{"formula": "K2Ca3Br8", "sg": "No. 12", "xc": "r2SCAN+rVV10", "formation energy from the elements [eV atom⁻¹]": -2.21}
{"formula": "Ca3Ag2Al", "sg": "P4/mmm", "xc": "r²SCAN", "formation energy from the elements [eV atom⁻¹]": -0.25}
{"formula": "ErCu2In", "sg": "Fm-3m", "xc": "r²SCAN", "formation energy from the elements [eV atom⁻¹]": -0.39}
{"formula": "Sc3ZnAl7Ge", "sg": "I4/mmm", "xc": "r²SCAN", "formation energy from the elements [eV atom⁻¹]": -0.44}
{"formula": "BaAuGaGe2", "sg": "I-4m2", "xc": "r2SCAN+SOC", "formation energy from the elements [eV atom⁻¹]": -0.49}
{"formula": "Ba2Ca2P2O", "sg": "I4/mmm", "xc": "r2SCAN+rVV10", "formation energy from the elements [eV atom⁻¹]": -1.94}
{"formula": "Dy2Rh3Sn5", "sg": "No. 36", "xc": "r²SCAN", "formation energy from the elements [eV atom⁻¹]": -0.76}
{"formula": "Tl4OBrF", "sg": "No. 11", "xc": "r2SCAN+rVV10", "formation energy from the elements [eV atom⁻¹]": -1.04}
{"formula": "Pd2AgAl", "sg": "No. 123", "xc": "r²SCAN", "formation energy from the elements [eV atom⁻¹]": -0.62}
{"formula": "BaBi2F12", "sg": "No. 1", "xc": "r2SCAN+rVV10", "formation energy from the elements [eV atom⁻¹]": -2.50}
{"formula": "Sc2RuZn2", "sg": "No. 139", "xc": "r2SCAN+SOC", "formation energy from the elements [eV atom⁻¹]": -0.47}
{"formula": "Zr2CdTl", "sg": "Cmmm", "xc": "r²SCAN", "formation energy from the elements [eV atom⁻¹]": -0.17}